Simulation summary

We ran r2SCAN meta-GGA on CaYNi2 in Amm2 and found that its spectral width of the hyperbolic regime is 0.01 eV and its average interband ε₂ between 800 and 2500 nm is 32. When Ni2As3 in R-3c is calculated with r2SCAN meta-GGA, the spectral width of the hyperbolic regime is 0.00 eV and the average interband ε₂ between 800 and 2500 nm is 50. We ran r2SCAN meta-GGA on Fe8Ni in I4/mmm and found that its spectral width of the hyperbolic regime is 0.00 eV and its average interband ε₂ between 800 and 2500 nm is 27. We ran r2SCAN meta-GGA on Nb4Rh in Fmmm and found that its spectral width of the hyperbolic regime is 0.00 eV and its average interband ε₂ between 800 and 2500 nm is 71. We ran r2SCAN meta-GGA on Ti2Ta3Ru in P63/mmc and found that its spectral width of the hyperbolic regime is 0.00 eV and its average interband ε₂ between 800 and 2500 nm is 53. We ran r2SCAN meta-GGA on Zr2NbPt in P4/mmm and found that its spectral width of the hyperbolic regime is 0.00 eV and its average interband ε₂ between 800 and 2500 nm is 54. We ran r2SCAN meta-GGA on MgHf4SnC2 in P-6m2 and found that its spectral width of the hyperbolic regime is 0.02 eV and its average interband ε₂ between 800 and 2500 nm is 31. We ran r2SCAN meta-GGA on La3CuAu3 in Imm2 and found that its spectral width of the hyperbolic regime is 0.00 eV and its average interband ε₂ between 800 and 2500 nm is 45. When LiPdF6 in R-3 is calculated with r2SCAN meta-GGA, the spectral width of the hyperbolic regime is 0.00 eV and the average interband ε₂ between 800 and 2500 nm is 0.93. When CaPd6In5 in Cmmm is calculated with r2SCAN meta-GGA, the spectral width of the hyperbolic regime is 0.00 eV and the average interband ε₂ between 800 and 2500 nm is 27. When Ca2Ga3Si in Pmm2 is calculated with r2SCAN meta-GGA, the spectral width of the hyperbolic regime is 0.00 eV and the average interband ε₂ between 800 and 2500 nm is 6.7. When Ag7Ga5 in C2/m is calculated with r2SCAN meta-GGA, the spectral width of the hyperbolic regime is 0.00 eV and the average interband ε₂ between 800 and 2500 nm is 64. We ran r2SCAN meta-GGA on YAu6Ga2 in C2/m and found that its spectral width of the hyperbolic regime is 0.00 eV and its average interband ε₂ between 800 and 2500 nm is 47. When Ba2Ag3Ga4Al in P-4m2 is calculated with r2SCAN meta-GGA, the spectral width of the hyperbolic regime is 0.00 eV and the average interband ε₂ between 800 and 2500 nm is 36. When Ta2Nb5Al in I4/mmm is calculated with r2SCAN meta-GGA, the spectral width of the hyperbolic regime is 0.00 eV and the average interband ε₂ between 800 and 2500 nm is 61. We ran r2SCAN meta-GGA on Ba3Ag4Au2 in C2/m and found that its spectral width of the hyperbolic regime is 0.00 eV and its average interband ε₂ between 800 and 2500 nm is 19. When ordered MgIn0.25Ga3.75 in P4/mmm is calculated with r2SCAN meta-GGA, the spectral width of the hyperbolic regime is 0.00 eV and the average interband ε₂ between 800 and 2500 nm is 107. When SrNi4Ge2 in I4/mcm is calculated with r2SCAN meta-GGA, the spectral width of the hyperbolic regime is 0.00 eV and the average interband ε₂ between 800 and 2500 nm is 32. When Mg5Pt6Sn in Cmmm is calculated with r2SCAN meta-GGA, the spectral width of the hyperbolic regime is 0.00 eV and the average interband ε₂ between 800 and 2500 nm is 27. We ran r2SCAN meta-GGA on Sr2LaZn6 in P6/mmm and found that its spectral width of the hyperbolic regime is 0.00 eV and its average interband ε₂ between 800 and 2500 nm is 33. We ran r2SCAN meta-GGA on Nb12RhAu3 in Pmmm and found that its spectral width of the hyperbolic regime is 0.00 eV and its average interband ε₂ between 800 and 2500 nm is 72. When Sc4CCl5 in C2/m is calculated with r2SCAN meta-GGA, the spectral width of the hyperbolic regime is 1.14 eV and the average interband ε₂ between 800 and 2500 nm is 3.6. When ordered CaMg0.5Zn1.5 in P63/mmc is calculated with r2SCAN meta-GGA, the spectral width of the hyperbolic regime is 0.00 eV and the average interband ε₂ between 800 and 2500 nm is 44. When Ba3Al2Sn2 in Immm is calculated with r2SCAN meta-GGA, the spectral width of the hyperbolic regime is 0.19 eV and the average interband ε₂ between 800 and 2500 nm is 9.3. We ran r2SCAN meta-GGA on Nb4Zn in Fmmm and found that its spectral width of the hyperbolic regime is 0.00 eV and its average interband ε₂ between 800 and 2500 nm is 56. We ran r2SCAN meta-GGA on Ta2Mo9 in C2/m and found that its spectral width of the hyperbolic regime is 0.00 eV and its average interband ε₂ between 800 and 2500 nm is 35. When Pd2PtZn5 in I4/mmm is calculated with r2SCAN meta-GGA, the spectral width of the hyperbolic regime is 0.00 eV and the average interband ε₂ between 800 and 2500 nm is 53. We ran r2SCAN meta-GGA on Sc4Pt3Ga in R-3m and found that its spectral width of the hyperbolic regime is 0.00 eV and its average interband ε₂ between 800 and 2500 nm is 32. When Sc2Ag2In in P4/mbm is calculated with r2SCAN meta-GGA, the spectral width of the hyperbolic regime is 0.00 eV and the average interband ε₂ between 800 and 2500 nm is 30. We ran r2SCAN meta-GGA on CaPd4AlSn2 in R-3m and found that its spectral width of the hyperbolic regime is 0.00 eV and its average interband ε₂ between 800 and 2500 nm is 18. When CaPdIn in P-62m is calculated with r2SCAN meta-GGA, the spectral width of the hyperbolic regime is 0.00 eV and the average interband ε₂ between 800 and 2500 nm is 37. When Sc4Cd3Al in P4/mmm is calculated with r2SCAN meta-GGA, the spectral width of the hyperbolic regime is 0.00 eV and the average interband ε₂ between 800 and 2500 nm is 21.